DFT results

| Compound | Symmetry | Case | measured | Theory | Remark | Result |
|---|---|---|---|---|---|---|
| MgNi5Ga4 | P4/mmm, No. 123 | - | - | DFT (r2SCAN) | - | unscreened Drude ħω_p 6.40 eV; minimum unscreened ħω_p over polarizations 5.24 eV; lowest volume plasmon energy Ep 16.38 eV; localised surface plasmon Q factor (−ε1/ε2) for 633 nm light 0.04; fraction of incident sunlight absorbed by an opaque specimen 39 %; luminous transmittance T_lum for a 10 nm thin film 36 % |
| 1T-zirconium disulphide | - | - | - | r2SCAN with spin–orbit coupling | The undoped crystal's own electrons and holes change the coefficient by 10 μV/K or more up to 10¹⁸ per cm³ at 900 K, and the second set's often at heavier doping and lower temperature too. Those values hang on the gap, and on giving electrons and holes the same relaxation time. r2SCAN usually makes a gap too narrow. HSE06 gives these bands a gap of 1.66 eV | σa/τ (undoped, 600 K) 0.00018 ×10¹⁸ per Ω m s; σa/τ (undoped, 900 K) 0.015 ×10¹⁸ per Ω m s; relaxation-time-normalized electrical conductivity of the undoped crystal parallel to the c axis at 600 K 0.00024 ×10¹⁸ per Ω m s; relaxation-time-normalized electrical conductivity of the undoped crystal parallel to the c axis at 900 K 0.016 ×10¹⁸ per Ω m s |
| GaAs0.1875P0.8125/ZnS0.375Se0.625 on ZnS0.9375Te0.0625(110) | - | - | - | HSE06 with spin–orbit coupling | this method failed a lab check: barrier for electrons | conduction band offset (ZnS0.375Se0.625 relative to GaAs0.1875P0.8125) 0.019 eV |
| BaSnO3 (barium metastannate) | R-3, No. 148 | - | BaSnO3 (Pm-3m): bulk modulus 145.87 GPa (ceramic, 298 K, 95% dense, derived from measured E and G) | DFT (r2SCAN) | - | pressure derivative of the band gap 43.3 meV/GPa; theoretical hydrostatic deformation potential of the gap (dE_g/dlnV) -4.28 eV; theoretical derivative of the smallest direct gap with respect to ln V -3.45 eV; B 98.8 GPa |
| Li2ZnGeS4 | Pc | at 600 K | - | DFT (r2SCAN) | - | third-order anharmonic force in classically sampled thermal configurations as a percent of the harmonic force 28; 4ph percentage of the scattering rate of heat-carrying modes 18; percentage of lattice thermal conductivity from wave-like tunnelling 7 |
| Sr2Nd2O5 | R-3m, No. 166 | - | - | hybrid DFT (HSE06) | 4f levels left out | theoretical minimum direct energy gap 5.35 eV |
| cubic antiperovskite Mg3SbN | - | - | - | DFT (r2SCAN) | - | net magnetic moment μ 0.00 μ_B/atom |
| Tl2NiBr5 | I4mm | - | - | r2SCAN+U+rVV10 | - | net magnetic moment μ 0.12 μ_B/atom |
| AlGaSb2(110)/HfW2 interface | - | - | - | r2SCAN with HSE06 band edges | this method failed its lab check | n-type Schottky barrier 0.36 eV; p-type Schottky barrier 0.49 eV |
| Zr3B2 | P4/mbm, No. 127 | - | - | r2SCAN+SOC | - | enthalpy of formation -0.49 eV atom⁻¹ |
| C28H32N6 | P-1, No. 2 | - | - | r2SCAN+rVV10 | - | second-order elastic constant C11 30.2 GPa; second-order elastic constant C12 3.0 GPa; second-order elastic constant C13 2.8 GPa; second-order elastic constant C22 20.6 GPa; second-order elastic constant C23 9.4 GPa; second-order elastic constant C33 20.3 GPa |
| BeCdHgS3 | P3m1 | - | - | DFT (PBEsol) | - | V/N 21.2 Å³/atom |
| InTi4N2S | P-6m2, No. 187 | - | - | DFT (r2SCAN) | - | ħω_p,a 4.0 eV; Drude plasma energy ħω_p in the c direction 2.9 eV |
| Ba2ErCl7 | P2_1/c, No. 14 | (001) facet, top layer Cl, then Ba, Cl and Cl | - | r2SCAN+rVV10 | - | surface relaxation Δz of the outer Cl atoms (relative to the slab center, outward positive) -0.06 angstrom |
| InTi4N3 | P6_3/mmc, No. 194 | - | - | the RPA on formation and cohesion (on r2SCAN's orbitals) | from fcc In and hcp Ti | RPA formation energy -1.45 eV atom⁻¹ |
| Sc2IrCu | P4/mmm, No. 123 | - | - | DFT (r2SCAN) | - | volume-normalised absorption cross-section of a small spherical particle in water over 400–700 nm 20 μm²/μm³; volume-normalised absorption cross-section of a small spherical particle in water over 700–1350 nm 7.4 μm²/μm³ |
| ScSbO3 | C2/c, No. 15 | - | - | DFT (r2SCAN) | - | second-order elastic constant C46 -0.6 GPa |
| Ge8Se7S | P-1 | Se on Ge's site, site 2i at 0.35 0.46 0.12, in the growth that favours it most | - | r2SCAN+rVV10 with HSE06 band edges | further charges may be stable | charge-state +2 formation energy (EF at the VB maximum) 1.97 eV; charge-state +1 formation energy (EF at the VB maximum) 1.97 eV; charge-state 0 formation energy (EF at the VB maximum) 1.91 eV; charge-state -2 formation energy (EF at the VB maximum) 3.37 eV |
| ScCrC2 | P6_3/mmc, No. 194 | Va_Cr^{×} center, Cr-rich | - | DFT (r2SCAN) | - | formation energy before relaxation 2.29 eV; net magnetic moment change Δμ 0.2 μ_B |
| Ba3ZrRu2O9 | P6_3/mmc, No. 194 | W_Ru center, 1 of 4 replaced | - | hybrid DFT (HSE06) | doubtful: the run may have ended in a false, metastable or unconverged electronic or spin state | energy of substitution -5.20 eV |
| Mn3InC | Pm-3m, No. 221 | - | - | DFT (r2SCAN) | - | real part of the dielectric constant at a wavelength of 633 nm 1.6; imaginary part of the dielectric constant at a wavelength of 633 nm 19 |
| LaPtAgAl2 | P4/nmm, No. 129 | - | - | DFT (r2SCAN) | - | intraband plasma frequency Ωp 4.5 eV; rms Fermi velocity √⟨v_F²⟩ 0.52 ×10⁶ m/s; N(EF) for both spins 0.58 per eV per atom; λep 0.57; electron–phonon transport coupling constant λtr 0.60; median phonon energy weighted by α_tr²F(ω)/ω 10 meV |
| C10H8N6 | P2_1, No. 4 | - | - | r2SCAN+rVV10 | - | ⟨V_Bader⟩(C) 9.7 Å3; ⟨V_Bader⟩(H) 5.4 Å3; ⟨V_Bader⟩(N) 13.4 Å3 |
| Ti5NbAl4 | P4/mmm | - | - | DFT (r2SCAN) | - | average Ti Bader charge 0.79 e; average Nb Bader charge -0.76 e; average Al Bader charge -0.80 e |
| NiGaSi | P4/nmm, No. 129 | (101) facet | - | RPBE | - | ΔE_H (RPBE) -0.23 eV |
| Zr2CuSi2 | C2/m | - | - | DFT (r2SCAN) | - | lightness (L*) 75; a* value 0.00; CIELAB b* (+ yellow, − blue) 3; C* (CIELAB color) 3 |
| C28H15N5 | P-1, No. 2 | 1.5 GPa | - | DFT (LDA) | - | DOS within ~0.4 eV of EF 0.091 states/eV per atom |
| Sc2CoIr | Fm-3m, No. 225 | - | - | DFT (r2SCAN) | - | DOS at EF with SOC 0.28 per eV per atom; cohesive energy with SOC 5.51 eV atom⁻¹ |
| CsNaHgSe2 | Cmme, No. 67 | - | - | r2SCAN+rVV10 | - | energy above hull (E_hull) 0.0 meV per atom; energy of cohesion 2.61 eV atom⁻¹; ρ_calc 5.27 g/cm³; ΔEf with SOC -1.011 eV atom⁻¹ |
| GaN/InxAl1−xN (x = 0.25) heterojunction, strained to Mg0.0625Zn0.9375O (0001) | - | - | - | HSE06 with spin–orbit coupling | - | theoretical energy gap of GaN 3.029 eV; theoretical energy gap of In0.25Al0.75N 3.555 eV |
| orthorhombic BaI2 | Pnma | - | - | r2SCAN+rVV10 | - | mh* (∥ b) 1.3 m_0; a-axis hole mass mh,a 1.3 m_0; mh* along c 3.3 m_0 |
| CuPN2 | I-42d, No. 122 | Zn_Cu center, atomic chemical potentials pinned by the products of host decomposition | - | r2SCAN with HSE06 band edges | - | charge-state +1 formation energy (EF at the VB maximum) -0.20 eV; charge-state 0 formation energy (EF at the VB maximum) 3.03 eV |